Calculated properties

monoclinic NpWO6 (Pc); r²SCAN+U; unit-cell volume (Z = 2): 239.5 Å³; volume per atom: 14.97 Å³
trigonal ordered Si0.5Ge0.5BiSe3 (P31m); HSE06+D3(BJ); conventional cell volume (10 atoms): 260.6 Å³
orthorhombic OsBi2 (Pnnm); HSE06; conventional cell volume: 142.1 Å³; number of atoms in the cell: 6; volume per atom: 23.68 Å³
trigonal Hf3S4Se2 (P-3m1); rev-vdW-DF2; cell volume (9 atoms): 207.2 Å³; volume per atom: 23.02 Å³
trigonal CsSc24As20Te8 (P3m1); r2SCAN; unit-cell volume: 1354 Å³; number of formula units Z: 1
monoclinic TaVO5 (Pm); LDA; unit-cell volume (Z = 1): 83.41 Å³; volume per atom: 11.92 Å³
Bi4SnTe7 (P-3m1); HSE06+D3; unit cell volume (Z = 1): 384.4 Å³
tetragonal Hf2FeRh (P4/mmm); PBEsol; unit cell volume (4 atoms): 63.78 Å³
antifluorite Mg2Ge; RPBE; unit cell volume: 272.5 Å³; number of atoms in the cell: 12; volume per atom: 22.71 Å³
KTa2Se6 (Immm); r²SCAN+rVV10; cell volume (18 atoms): 416.3 Å³; volume per atom: 23.13 Å³
monoclinic VS3 (P21/m); r²SCAN+rVV10; volume of the unit cell: 142.5 Å³; number of formula units Z: 2; volume per atom: 17.81 Å³
cubic CrIn2O4 (Fd-3m); MACE-MPA-0 (machine-learned potential) (remark: not the ground state); unit cell volume (56 atoms): 766.0 Å³
hexagonal MnPdGe (P-62m); LDA; conventional cell volume: 123.5 Å³; number of atoms in the cell: 9
orthorhombic NiRu3Co2 (Amm2); r2SCAN; unit cell volume: 147.3 Å³; number of formula units Z: 2
monoclinic ordered In0.25Al0.75N (Cm); PBEsol; unit cell volume: 186.1 Å³; number of atoms in the cell: 16
pyrochlore Hg2Nb2O7; r2SCAN; volume of the unit cell: 1152 Å³; number of atoms in the cell: 88; volume per atom: 13.09 Å³
tetragonal HfZrSi2 (P4/mmm); r2SCAN; conventional cell volume: 77.48 Å³; number of formula units Z: 1
orthorhombic Ca3Pd2Zn3 (Cmcm); r2SCAN; unit cell volume (32 atoms): 692.5 Å³
hexagonal Ni6Si2B (P-62m); r2SCAN; volume of the unit cell: 90.00 Å³; number of formula units Z: 1
orthorhombic TaPt (Pmma); r2SCAN; unit cell volume (Z = 2): 64.92 Å³
L12 ScAl3; PBE; unit cell volume: 69.15 Å³; number of atoms in the cell: 4
trigonal SrBi2S6 (P-31m); PBEsol; unit-cell volume: 245.5 Å³; number of formula units Z: 1
orthorhombic Ca3SiO (Imma); MACE-MPA-0 (machine-learned potential); unit cell volume: 431.0 Å³; number of atoms in the cell: 20
trigonal PbZn5Se6 (P3m1); MACE-MPA-0 (machine-learned potential); volume of the unit cell (Z = 1): 311.4 Å³